Calculated properties

SiCl₃F [Pnma, orthorhombic] by r²SCAN+rVV10 → me* (DOS) 0.60 m_e, effective density of states at the conduction band edge at 300 K 1.2e+19 per cm³, spacing of the two lowest CBs 0.59 eV, hole effective mass mp* 6.6 m_e, mh* (DOS) 9.9 m_e, effective density of states in the valence band at 300 K 7.8e+20 per cm³
Na₄MnN₃ [C2/c, monoclinic] by r²SCAN → me* (DOS) 20 m_e, effective density of states at the conduction band edge at 300 K 2.2e+21 per cm³, spacing of the two lowest CBs 0.00 eV, hole effective mass mp* 4.0 m_e, mh* (DOS) 11 m_e, effective density of states in the valence band at 300 K 9e+20 per cm³
KFe₄(PO₄)₃ [P2₁/c, monoclinic] by r²SCAN+U → me* (DOS) 6.8 m_e, effective density of states at the conduction band edge at 300 K 4.4e+20 per cm³, energy separation to the next conduction band of the same spin 0.00 eV, E_CBM(opposite spin) − E_CBM 0.17 eV, mh* (DOS) 14 m_e, effective density of states in the valence band at 300 K 1.4e+21 per cm³
LiPaMoO₄ [C2/m, monoclinic] by r²SCAN+U → me* (DOS) 8.0 m_e, effective density of states at the conduction band edge at 300 K 5.7e+20 per cm³, energy separation to the next conduction band of the same spin 0.08 eV, hole effective mass mp* 7.4 m_e, mh* (DOS) 11 m_e, effective density of states in the valence band at 300 K 8.9e+20 per cm³
Rb₂LiCrI₆ [C2/m, monoclinic] by r²SCAN+U+rVV10 → me* (DOS) 5.7 m_e, effective density of states at the conduction band edge at 300 K 3.4e+20 per cm³, energy separation to the next conduction band of the same spin 0.00 eV, hole effective mass mp* 1.1 m_e, mh* (DOS) 1.3 m_e, effective density of states in the valence band at 300 K 3.5e+19 per cm³
NaBaAsO₄ [P3m1, trigonal] by r²SCAN → me* (DOS) 0.45 m_e, effective density of states at the conduction band edge at 300 K 7.6e+18 per cm³, spacing of the two lowest CBs 1.81 eV, hole effective mass mp* 2.9 m_e, mh* (DOS) 4.6 m_e, effective density of states in the valence band at 300 K 2.5e+20 per cm³
Li2UI6 [P-31m] by r²SCAN+rVV10 → me* (DOS) 12 m_e, effective density of states at the conduction band edge at 300 K 1e+21 per cm³, energy separation to the next conduction band of the same spin 0.00 eV, hole effective mass mp* 13 m_e, mh* (DOS) 11 m_e, effective density of states in the valence band at 300 K 8.6e+20 per cm³
Cs₂Cd₂SnTe₄ [C2/m, monoclinic] by r²SCAN+rVV10 → me* (DOS) 0.75 m_e, effective density of states at the conduction band edge at 300 K 1.6e+19 per cm³, spacing of the two lowest CBs 0.38 eV, hole effective mass mp* 0.85 m_e, mh* (DOS) 2.0 m_e, effective density of states in the valence band at 300 K 7.3e+19 per cm³
K₄Ce₃TiS₈ [R3̄m, rhombohedral] by r²SCAN+rVV10 → me* (DOS) 1.8 m_e, effective density of states at the conduction band edge at 300 K 5.9e+19 per cm³, energy separation to the next conduction band of the same spin 0.00 eV, E_CBM(opposite spin) − E_CBM 0.42 eV, mh* (DOS) 18 m_e, effective density of states in the valence band at 300 K 1.9e+21 per cm³
Na₂NpPuN₄ [P2/m, monoclinic] by r²SCAN → me* (DOS) 0.87 m_e, effective density of states at the conduction band edge at 300 K 2e+19 per cm³, energy separation to the next conduction band of the same spin 0.08 eV, E_CBM(opposite spin) − E_CBM 0.91 eV, hole effective mass mp* 3.2 m_e, mh* (DOS) 2.6 m_e
Ac₄O₂S₃F₂ [P3̄m1, trigonal] by r²SCAN → me* (DOS) 0.83 m_e, effective density of states at the conduction band edge at 300 K 1.9e+19 per cm³, spacing of the two lowest CBs 0.55 eV, hole effective mass mp* 2.4 m_e, mh* (DOS) 3.8 m_e, effective density of states in the valence band at 300 K 1.9e+20 per cm³
K₂TlCrCl₈ [P2/m, monoclinic] by r²SCAN+U+rVV10 → me* (DOS) 1.1 m_e, effective density of states at the conduction band edge at 300 K 2.7e+19 per cm³, energy separation to the next conduction band of the same spin 2.21 eV, E_CBM(opposite spin) − E_CBM 0.25 eV, hole effective mass mp* 4.8 m_e, mh* (DOS) 6.2 m_e
NaBrCl₃ [P1, triclinic] by r²SCAN+rVV10 → me* (DOS) 7.7 m_e, effective density of states at the conduction band edge at 300 K 5.4e+20 per cm³, spacing of the two lowest CBs 0.15 eV, hole effective mass mp* 2.6 m_e, mh* (DOS) 7.2 m_e, effective density of states in the valence band at 300 K 4.9e+20 per cm³
CaCeAs₂ [R3̄m, rhombohedral] by r²SCAN+rVV10 → me* (DOS) 19 m_e, effective density of states at the conduction band edge at 300 K 2.1e+21 per cm³, spacing of the two lowest CBs 0.05 eV, hole effective mass mp* 1.5 m_e, mh* (DOS) 2.3 m_e, effective density of states in the valence band at 300 K 8.9e+19 per cm³
K₃Pm₂SmO₆ [C2/m, monoclinic] by r²SCAN → me* (DOS) 1.5 m_e, effective density of states at the conduction band edge at 300 K 4.8e+19 per cm³, spacing of the two lowest CBs 0.71 eV, hole effective mass mp* 2.7 m_e, mh* (DOS) 5.1 m_e, effective density of states in the valence band at 300 K 2.9e+20 per cm³
Cs₃GdO₃ [C2/m, monoclinic] by r²SCAN+rVV10 → me* (DOS) 0.55 m_e, effective density of states at the conduction band edge at 300 K 1e+19 per cm³, energy separation to the next conduction band of the same spin 1.41 eV, hole effective mass mp* 11 m_e, mh* (DOS) 11 m_e, effective density of states in the valence band at 300 K 9.3e+20 per cm³